Simulation summary

Formula & Space group & System & Method & Result \\
\hline
HfMn2As2 & I4/mmm, no. 139 & biaxially strained by -0.5% in the (110) plane & r²SCAN & N(E) within ~0.2 eV of EF 0.726 states/eV per atom; strain energy Es 0.471 meV per atom; mean in-plane stress σ∥ (positive = tensile) -1.178 GPa \\
NaLiPdSe2 & Cmc21, no. 36 & - & r²SCAN & density of states effective mass for electrons 3.1 m0; effective density of states for electrons at T = 300 K 1.3e+20 cm^-3; energy difference between the first and second conduction bands 0.03 eV; effective mass of a hole (m*h) 1.2 m0; density-of-states mass md* for holes 1.1 m0; effective density of states at the valence band edge at 300 K 3.1e+19 cm^-3 \\
orthorhombic Sb2Se3(201) slab & Pnma, no. 62 & - & r2SCAN+rVV10 & surface formation energy 0.27 J m⁻² \\
YNi4Pt & Cmmm, no. 65 & - & r²SCAN & bulk modulus 174 GPa \\